Formula & Space group & Functional & Result \\
\hline
Ni$_6$La$_6$P$_{16}$S & Cm, No. 8 & DFT (r2SCAN) & unit cell volume 1060 Å³; number of atoms in the cell 58; volume per atom 18.27 Å³ \\
Na$_2$Se & P$\bar{6}$2m, No. 189 & r2SCAN+rVV10 & unit cell volume (Z = 3) 209.8 Å³; volume per atom 23.31 Å³ \\
Ti2Ta3Pt3 & P63/mcm & DFT (r2SCAN) & unit cell volume (Z = 2) 266.9 Å³ \\
W$_2$PbSrO$_8$ & I$\bar{4}$, No. 82 & DFT (LDA) & unit cell volume (Z = 2) 334.5 Å³ \\
TiKTe$_2$ & R3m, No. 160 & DFT (r2SCAN) & unit cell volume (hexagonal axes) 365.3 Å³; number of atoms in the cell 12 \\
Cs2SrMnI6 & Fm-3m & HSEsol & unit cell volume (40 atoms) 1758 Å³ \\
Cu$_2$SiTe$_3$ & Cc, No. 9 & DFT (r2SCAN) & unit cell volume (24 atoms) 623.5 Å³ \\
Ca$_2$SbF & Pmmn, No. 59 & WC & unit cell volume (Z = 2) 198.1 Å³; volume per atom 24.76 Å³ \\
Sc$_2$Zr$_4$C$_3$ & C2/m, No. 12 & DFT (LDA) & unit cell volume (Z = 2) 295.7 Å³; volume per atom 16.43 Å³ \\
tetragonal HfO$_2$ & - & PET-MAD-S 1.6 (machine-learned potential) & unit cell volume 66.70 Å³; number of atoms in the cell 6; volume per atom 11.12 Å³ \\
RuBiO$_3$ & P4mm, No. 99 & DFT (PBEsol) & unit cell volume 62.72 Å³; number of formula units Z 1; volume per atom 12.54 Å³ \\
In6S2Te7 & C2/m & PET-MAD-S 1.6 (machine-learned potential) & unit cell volume (Z = 2) 906.5 Å³ \\
Au$_3$Li$_2$Rb & P$\bar{3}$m1, No. 164 & PET-MAD-S 1.6 (machine-learned potential) & unit cell volume (Z = 1) 139.6 Å³ \\
NdSbTe & P4/nmm, No. 129 & r2SCAN+rVV10 & unit cell volume (6 atoms) 178.1 Å³ \\
TiIrCoNi & Pmmm & TPSS & unit cell volume (4 atoms) 49.84 Å³ \\
GdNa$_3$Br$_6$ & R$\bar{3}$, No. 148 & DFT (r2SCAN) & unit cell volume (hexagonal axes) 950.7 Å³; number of formula units Z 3 \\